First-principles data

1. CdSnAs4 (space group Pnma, no. 62): r²SCAN+rVV10 total spin moment 0.00 μB per formula unit
2. Mg(ClO2)2 (space group P21): r²SCAN+rVV10 net moment 0.00 μB/formula unit
3. AgReO4 (space group C2/m): r²SCAN magnetic moment 0.00 μB per formula unit
4. Y2MnPt3Ge4 (space group P-4m2, no. 115): r²SCAN magnetic moment 0.00 μB/formula unit
5. CaGeAsBr3 (space group P3m1): r²SCAN+rVV10 net magnetic moment per f.u. 0.00 μ_B
6. Na5VO4 (space group Pmmn, no. 59): r²SCAN (remark: another spin order may be lower) magnetic moment 1.97 μB per formula unit
7. CaTa3Mo2N4 (space group P21/m, no. 11): GGA-PBE total magnetic moment 0.00 μB/formula unit
8. CsPbLuF6 (space group P21, no. 4): GGA-PBE magnetic moment 0.00 μB/formula unit